Ru4Cu (space group I4/m), +1.8% shear strain between [100] and [001] | PBEsol+DMFT | largest screened d-shell local moment in the paramagnetic phase: 0.205 μ_B | max. instantaneous d moment: 1.604 μ_B | quasiparticle mass enhancement: 1.268
RuCo2Ni (space group Cm), +3% biaxial strain in the (010) plane | PBEsol+DMFT | largest screened d-shell local moment in the paramagnetic phase: 0.757 μ_B | max. instantaneous d moment: 1.631 μ_B | quasiparticle mass enhancement: 2.040
AlNi<sub>7</sub> (space group Fm-3m) | PBEsol+DMFT | largest screened d-shell local moment in the paramagnetic phase: 0.224 μ_B | max. instantaneous d moment: 1.036 μ_B
Cu<sub>3</sub>NiO<sub>6</sub> (space group Cmmm), chlorine substituting for oxygen (Cl<sub>O</sub>) (4-fold site), substitution level 1/18 | PBEsol+DMFT | largest screened d-shell local moment in the paramagnetic phase: 1.121 μ_B | max. instantaneous d moment: 1.484 μ_B